DFT results

When Cu1 Eu1 (No. 194) is calculated with r²SCAN (remark: another spin order may be lower), the total magnetic moment is 7.54 μB per formula unit.
When Nb1 Ni1 O5 Y1 (No. 2) is calculated with r2SCAN+U, the magnetic moment is 0.00 μB/formula unit.
When La2CuAlO6 (R32) is calculated with r2SCAN+U, the total magnetic moment per formula unit is 0.00 μB.
When Ag4 Mn3 O8 (No. 155) is calculated with r2SCAN+U, the M$_{tot}$ per f.u. is 9.0 Bohr magnetons.
When corundum-type V$_2$O$_3$ is calculated with BEEF-vdW (remark: in its own antiferromagnetic order), the total magnetic moment per formula unit is 0.00 μB.
When Br6 Cs2 Re1 (No. 225) is calculated with r²SCAN, the net moment is 0.00 μB/formula unit.
We ran r²SCAN on Mg1 Si2 Sm2 (No. 127) (remark: 4f moments left out) and found that its magnetic moment is 0.00 μB/formula unit.
We ran r²SCAN on P1 Ti1 (No. 187) and found that its total magnetic moment per formula unit is 0.87 μB.
We ran r2SCAN+rVV10 on Au1 Br3 Rb1 (No. 12) and found that its magnetic moment is 0.00 μB per formula unit.
We ran rev-vdW-DF2 on RbTl4Br5 (P4/mmm) and found that its total spin moment is 0.00 μB/formula unit.
When β-Co$_2$P$_2$O$_7$ is calculated with HSE12 (remark: other calculations of this phase find no net moment), the total spin moment is 6.00 μB/formula unit.
When Ru1 Si1 Sr1 (No. 129) is calculated with GGA-PBEsol, the total spin moment is 0.00 μB/formula unit.
When Ga1 O4 Sb1 (No. 113) is calculated with r²SCAN, the magnetic moment is 0.00 μB per formula unit.
We ran r²SCAN on Lu1 Sn3 (No. 63) and found that its total magnetic moment per formula unit is 0.00 μB.
We ran r²SCAN on Hf1 Ir2 Mn1 (No. 225) and found that its magnetic moment is 5.01 μB/formula unit.
We ran r²SCAN on Al1 Mn3 (No. 47) and found that its magnetic moment per formula unit is 0.00 μB.
We ran r2SCAN+rVV10 on Cd4MnTe5 (I-4) and found that its net moment is 0.00 μB/formula unit.
We ran r2SCAN+rVV10 on KNa3Ba2O4 (P21/m) and found that its total magnetic moment is 0.00 μB/formula unit.
When Ag1 Gd2 Zn1 (No. 123) is calculated with HSE (remark: another spin order may be lower), the net magnetic moment is 15.03 μB per formula unit.
When NbRhSb (F-43m) is calculated with r²SCAN, the total magnetic moment is 1.0 μB per formula unit.
We ran r2SCAN0 on Mn2 O7 P2 (No. 14) (remark: other calculations of this phase find no net moment) and found that its total spin moment is 10.00 μB per formula unit.
When La1 O2 Tl1 (No. 166) is calculated with r2SCAN+rVV10, the M$_{tot}$ per f.u. is 0.00 Bohr magnetons.
We ran r2SCAN+rVV10 on Ga1 O16 Ti6 V1 (No. 6) and found that its magnetic moment is 0.00 μB/formula unit.
When Rb2ZnGeTe4 (C2) is calculated with r²SCAN, the total magnetization is 0.00 μB per formula unit.
When Cr2 F12 Mg1 (No. 2) is calculated with r2SCAN+rVV10 (remark: the magnetic order is undecided), the net magnetic moment is 2.00 μB/formula unit.
When Br4 Cl2 In1 Tl1 (No. 5) is calculated with r2SCAN+rVV10, the magnetic moment is 0.00 μB per formula unit.
When h-LuMnO$_3$ (No. 185) is calculated with HSE06+D3, the magnetic moment is 1.33 μB per formula unit.
When TiCo4Ir (F-43m) is calculated with r²SCAN, the total spin moment per formula unit is 6.94 μB.
We ran HSE on Fe2Mn (P-3m1) (remark: doubtful; another spin order may be lower) and found that its total spin moment per formula unit is 9.79 μB.
When Au1 O2 Y1 (No. 194) is calculated with r2SCAN+rVV10, the magnetic moment per formula unit is 0.00 μB.
When Co7H (R-3m) is calculated with r²SCAN, the total magnetic moment is 12.49 μB per formula unit.
When Dy2Ti2O5S2 (I4/mmm) is calculated with r2SCAN+rVV10 (remark: 4f moments left out), the magnetic moment is 0.00 μB/formula unit.